compound & symmetry & method & remark & compression modulus [GPa] \\
\hline
Fe$_{2}$Ni$_{2}$Pt$_{3}$ & No. 107 & EAM (force field) & doubtful: it relaxed to a cell whose proportions differ from the given one's by over 8% & 181 \\
ScTaS4 & C2/m & r2SCAN+rVV10 & - & 38 \\